Computed values

We ran MACE-MPA-0 (machine-learned potential) on Ti6RuGa2 (P-62m) and found that its bulk modulus is 117 GPa.
When Ca3Re2O7 (I4/mmm) is calculated with DFT-LDA (remark: doubtful: it includes the strain energy of another functional's geometry), the ΔHf is -2.50 eV per atom.
We ran DD-RSH-CAM on a phosphorus monovacancy (VP) in luzonite-type InGa3P4 (remark: further charges may be stable) and found that its (+/3+) CTL above the VBM is 0.09 eV, its (+/3+) CTL below the CBM is 2.06 eV, its (0/+) CTL above the VBM is 1.14 eV, its (0/+) CTL below the CBM is 1.01 eV, its (−/0) CTL above the VBM is 1.24 eV and its (−/0) CTL below the CBM is 0.91 eV.
We ran r2SCAN meta-GGA on AgCuAs2O6 (C2/c) (remark: elastically unstable) and found that its elastic constant C44 is 6.0 GPa, its elastic constant C55 is 23.8 GPa, its elastic constant C66 is 14.1 GPa, its elastic constant C15 is 16.3 GPa, its elastic constant C25 is 8.6 GPa and its elastic constant C35 is 21.3 GPa.
When Ca2Rh5ZnAs2 (P4/mbm) is calculated with r2SCAN meta-GGA, the unscreened plasma frequency is 2.78 eV, the rms band velocity at the Fermi level is 4.33 ×10⁵ m/s, the resistivity–mean free path product (ρλ) is 29.5 ×10⁻¹⁶ Ω m², the minimum plasma energy ħω_p is 1.60 eV, the highest plasma frequency ωp in any direction is 4.25 eV and the best-axis ρλ is 13.6 ×10⁻¹⁶ Ω m².
When electron transport in cubic double perovskite barium bismuth oxide is calculated with r2SCAN + spin-orbit coupling (remark: The undoped crystal's own electrons and holes change the coefficient by 10 μV/K or more up to 10²⁰ per cm³ at 300 K, up to 10²⁰ at 600 K and up to 10²⁰ at 900 K, and the second set's often at heavier doping and lower temperature too. Those values, of which some even have their sign reversed, hang on the overlap, and on giving electrons and holes the same relaxation time. r2SCAN can close a real gap. HSE06 gives these bands a gap of 0.26 eV), the Seebeck coefficient (1e+18 cm⁻³ doping, 600 K) is 1 μV K⁻¹, the Seebeck coefficient (1e+19 cm⁻³ doping, 600 K) is -3 μV K⁻¹, the Seebeck coefficient (1e+20 cm⁻³ doping, 600 K) is -39 μV K⁻¹ and the Seebeck coefficient (1e+21 cm⁻³ doping, 600 K) is -36 μV K⁻¹.
We ran r2SCAN + spin-orbit coupling on electrons in 4H-SnSe2 (P63mc) (remark: The undoped crystal's own electrons and holes change the coefficient by 10 μV/K or more up to 10¹⁸ per cm³ at 600 K and up to 10¹⁹ at 900 K, and the second set's often at heavier doping and lower temperature too. Those values hang on the gap, and on giving electrons and holes the same relaxation time. r2SCAN usually makes a gap too narrow. HSE06 gives these bands a gap of 1.03 eV) and found that its max. power factor/τ (T = 300 K) is 8.0 ×10¹⁰ W/(m K² s), its max. power factor/τ (T = 600 K) is 22 ×10¹⁰ W/(m K² s) and its max. power factor/τ (T = 900 K) is 42 ×10¹⁰ W/(m K² s).
When MgH4S2I2 (Cmm2) is calculated with r2SCAN+rVV10, the mean on-site force constant Φii of Mg is 70 N/m, the mean on-site force constant Φii of H is 144 N/m, the mean on-site force constant Φii of S is 312 N/m and the mean on-site force constant Φii of I is 46 N/m.
When Ni3Sb (I4/mmm) is calculated with PET-OMat-S (machine-learned potential), the bulk modulus is 165 GPa.
When the 193Ir Mössbauer spectrum of ScIrH3 (Cmcm) is calculated with r2SCAN meta-GGA, the iridium isomer shift referenced to metallic iridium is 0.45 mm/s.
When positive charge carriers (holes) in Pb3Ga3Ge2SbO14 (P321) is calculated with r2SCAN + spin-orbit coupling, the Seebeck coefficient (1e+18 cm⁻³ doping, 900 K) is 743 μV K⁻¹, the Seebeck coefficient (1e+19 cm⁻³ doping, 900 K) is 545 μV K⁻¹, the Seebeck coefficient (1e+20 cm⁻³ doping, 900 K) is 347 μV K⁻¹ and the Seebeck coefficient (1e+21 cm⁻³ doping, 900 K) is 153 μV K⁻¹.
We ran r2SCAN meta-GGA on CsCl-type DyMg and found that its elastic constant C11 is 53.1 GPa, its elastic constant C12 is 36.9 GPa and its elastic constant C44 is 40.9 GPa.
We ran r2SCAN meta-GGA on YRuGeSi (P21/m) and found that its mean atomic volume is 18.3 Å³/atom.
We ran r2SCAN+rVV10 with HSE06 band edges on the cubic NiSi2(111)/monoclinic Ba3As14(010) interface (remark: this method failed a lab check: a barrier's change between two metals on one substrate) and found that its electron barrier height is 0.78 eV and its hole barrier height is 0.97 eV.
When NiIr8 (I4/mmm) is calculated with r2SCAN meta-GGA, the ΔHf is 0.03 eV per atom.
When Ba on Hf's site next to La on Hf's site in monoclinic HfO2 (P21/c) is calculated with HSE06 hybrid DFT (remark: the host may rearrange around Ba_Hf–La_Hf(0); the host may rearrange around Ba_Hf(0)), the Eb for neutral pair from neutral constituents (positive = bound) is 0.37 eV.